Calculated properties

C10H18P2Pb [No. 15] / r²SCAN+rVV10 / conventional cell volume: 1203 Å³ / number of formula units Z: 4
AgRu2W [No. 40] / r²SCAN+SOC / unit cell volume (16 atoms): 235.3 Å³ / volume per atom: 14.71 Å³
Au2LaCa2 [No. 59] / DFT (r2SCAN) / conventional cell volume (10 atoms): 291.7 Å³
InB4P3As2 [I-4m2] / r²SCAN+SOC / unit cell volume (Z = 2): 312.1 Å³
rock-salt YAs [Fm-3m] / DFT (PBEsol) / cell volume V (Z = 4): 189.8 Å³
simple cubic Ge / DFT (PBE) / volume of the conventional unit cell: 19.92 Å³ / number of atoms in the cell: 1
SrN3F [P21/m] / r²SCAN+D3(BJ) / unit cell volume (Z = 2): 140.9 Å³
GaMnWC [No. 187] / DFT (PBEsol) / volume of the unit cell: 95.66 Å³ / number of atoms in the cell: 8
ordered Sn0.25Si0.75 [No. 115] / GFN1-xTB (tight binding) / unit cell volume (4 atoms): 96.45 Å³ / volume per atom: 24.11 Å³
Ga6P5As [No. 8] / GFN1-xTB (tight binding) / volume of the conventional unit cell: 571.5 Å³ / number of atoms in the cell: 24
Sn2Si3 [No. 44] / hybrid DFT (HSE06) / volume of the unit cell: 509.5 Å³ / number of formula units Z: 4
ordered W0.5Mo0.5Se2 [No. 187] / rVV10 / cell volume V: 128.8 Å³ / number of atoms in the cell: 6
BaSiN2 [Cmce] / DFT (r2SCAN) / conventional cell volume (32 atoms): 487.7 Å³
SnInAu2 [No. 59] / DFT (PBEsol) / unit cell volume (8 atoms): 176.4 Å³
SnGeS2Se2 [No. 5] / DFT (PBEsol) / cell volume: 325.4 Å³ / number of formula units Z: 2 / volume per atom: 27.12 Å³
Mn2Fe2PdPt5Ni6 [Fmm2] / PET-OMat-S (machine-learned potential) / cell volume (Z = 4): 843.7 Å³